First-principles data

formula & symmetry & system & measured & functional & remark & result \\
\hline
C$_{14}$H$_{12}$N$_2$O$_{10}$Zn & P2$_1$/c & - & - & r2SCAN+rVV10 & - & 2p orbital population per C atom (occupied states) 2.5; occupied C 2p band center relative to the valence band maximum -5.34 eV; 2p orbital population per O atom (occupied states) 4.8; occupied O 2p band center relative to the valence band maximum -3.53 eV \\
tetragonal MoO$_2$(001) covered by ZrSiSe(001) & - & - & - & r2SCAN+rVV10 & - & ideal work of separation (W$_{sep}$) 1.23 J/m^2; shortest interfacial contact distance 2.66 angstrom; contact potential difference 0.585 eV \\
CdTe & Pm-3n & - & CdTe (F-43m): cohesive energy = 2.2 eV per atom; CdTe (cubic, F-43m): density = 5.86 g/cm³ & r2SCAN+rVV10 & - & crystal density 4.60 g cm⁻³; decomposition energy ΔE$_d$ (compound minus competing phases) 153 meV/atom; cohesion energy 2.28 eV atom⁻¹ \\
RhH$_2$F$_6$ & C2/c & - & - & HSE06 & - & calculated electronic band gap 2.50 eV \\
RbCuPtSe$_3$ (rubidium copper platinum selenide) & P2$_1$/m & - & - & r2SCAN+rVV10 & - & absorptive part of the interband relative permittivity at 3 eV 6.9; absorptive part of the interband relative permittivity at 5 eV 5.9 \\
MgZn$_2$F$_6$ (magnesium zinc fluoride) & P-31m & CB electrons & - & r2SCAN with spin–orbit coupling & - & Seebeck coefficient α for a doping density of 1e+18/cm³ at 300 K -405 uV/K; Seebeck coefficient α for a doping density of 1e+19/cm³ at 300 K -214 uV/K; Seebeck coefficient α for a doping density of 1e+20/cm³ at 300 K -69 uV/K \\
Cu$_2$AsSe$_2$S & Cmc2$_1$ & - & - & r2SCAN & - & 450 nm reflectance 32 %; 550 nm reflectance 30 %; 633 nm reflectance 22 %; 650 nm reflectance 24 % \\
Cd2Zn2SeTe3 & Fmm2 & - & - & PET-OMAD-S (machine-learned potential) & - & cell volume per atom 29.5 Å³/atom \\
Bi2O2Te & I4/mmm & - & - & rMS-RPBEl & - & density of states N(E) averaged over approximately E$_F$ ± 0.2 eV 0.059 states/eV per atom \\
non-crystalline Al$_{0.41}$Si$_{0.32}$Ba$_{0.27}$O$_{1.128}$N$_{0.265}$ & - & - & - & r2SCAN with HSE06's shift & a learned potential made the glass & calculated Tauc gap 4.702 eV; n (λ = 633 nm) 1.728 \\
Ba7BiS5 & Cmcm & - & - & r2SCAN+rVV10 & - & net μ$_{spin}$ (SOC) 0.94 μB per formula unit \\
La(CN$_2$)F & P2$_1$/m & temperature: 600 K & - & r2SCAN & - & frequency at 50% cumulative lattice thermal conductivity for 100 nm grains 63 cm-1; frequency at 90% cumulative lattice thermal conductivity for 100 nm grains 243 cm-1 \\
Cs3Sc2Cl9 & R-3c & at 300 K & - & r2SCAN+rVV10 & - & κ$_L$ along a 0.60 W/(m K); lattice contribution to the b-axis thermal conductivity 0.60 W/(m K); phonon thermal conductivity parallel to c 0.65 W/(m K) \\
Ca$_2$Ni$_3$AlP$_4$ (calcium nickel aluminum phosphide) & P-4m2 & - & - & r2SCAN & - & L* 67; a* value 2; color parameter b* -4; metric chroma C*$_{ab}$ 5 \\
intermetallic CuAu$_4$ & I4/mmm & - & - & r2SCAN & - & absorptive part of the interband relative permittivity at 3 eV 7.1; absorptive part of the interband relative permittivity at 5 eV 4.9 \\
La2PdAgZn4 & Amm2 & - & - & r2SCAN & - & unscreened plasma energy of the conduction electrons 3.69 eV; lowest principal unscreened plasma frequency 3.01 eV; lowest plasmon frequency 12.05 eV; plasmonic figure of merit −ε′/ε″ at 633 nm 0.12; percentage of solar radiation absorbed by an opaque slab 38 %; luminous transmittance of a 10 nm thick film 24 % \\
K$_2$TbTmTe$_4$ (potassium terbium thulium telluride) & P2/m & - & - & r2SCAN+rVV10 shifted to the HSE06 gap & - & n(589 nm, E ⊥ ab) 2.58; refractive index along the a axis at 589 nm 2.89; n (E ∥ b, λ = 589 nm) 2.89 \\
Li$_2$Co$_3$MnO$_8$ (lithium cobalt manganese oxide) & C2/m & - & - & r2SCAN+U & - & cell volume per atom 9.2 Å³/atom \\
AgAl(Te$_{0.375}$S$_{0.625}$)$_2$ & I-42d & random solid solution & - & r2SCAN+rVV10 & - & ⟨d$_{NN}$(Ag–Te)⟩ 2.77 angstrom; ⟨d$_{NN}$(Ag–S)⟩ 2.59 angstrom; ⟨d$_{NN}$(Al–Te)⟩ 2.59 angstrom; ⟨d$_{NN}$(Al–S)⟩ 2.28 angstrom \\
IGZO & P2/m & complex of Sn substituting for In and N substituting for O, ordered alloy structure & - & HSE06 & - & complex binding energy for Fermi level in the middle of the gap (positive = bound) -0.07 eV; complex binding energy for Fermi level at the conduction band minimum (positive = bound) 0.56 eV; complex binding energy for neutral pair from neutral constituents (positive = bound) 1.42 eV \\
ZrSe3 & P21/m & O on Se's site, site 2e at 0.74 0.25 0.45, in the growth that favours it most & - & r2SCAN+rVV10 with HSE06 band edges & - & formation energy in the 0 charge state with the Fermi level at the valence band maximum 1.70 eV; formation energy in the -1 charge state with the Fermi level at the valence band maximum 2.93 eV; formation energy in the -2 charge state with the Fermi level at the valence band maximum 4.40 eV \\
ordered K$_{0.25}$Rb$_{0.75}$ClF & Amm2, no. 38 & sheared by +3.6% between the [001] and [100] axes & - & r2SCAN & - & lowest Γ-point phonon frequency excluding acoustic modes (imaginary reported as negative) 46.88 cm-1 \\
intermetallic Sc$_5$Cu$_2$Bi & I4/mcm & - & - & r2SCAN & - & 3d orbital population per Sc atom (occupied states) 1.9; scandium 3d band centre (filled states only, Fermi level at zero) -1.34 eV; 3d orbital population per Cu atom (occupied states) 9.6; copper 3d band centre (filled states only, Fermi level at zero) -3.35 eV; 6s orbital population per Bi atom (occupied states) 1.7; bismuth 6s band centre (filled states only, Fermi level at zero) -11.59 eV \\
Nb3RhIr2 & P4/mmm & - & - & r2SCAN & - & average Bader volume per Nb atom 13.0 Å3; average Bader volume per Rh atom 17.8 Å3; average Bader volume per Ir atom 19.0 Å3 \\